BaPt2Sb2 (C2/m), (110) surface, 19.1 Å film | vdW-DF2 (remark: doubtful: it includes the strain energy of another functional's geometry) | surface energy: 0.35 J/m²
Pt5HgP (P4/mmm), (111) surface | r²SCAN | surface energy: 1.32 J/m²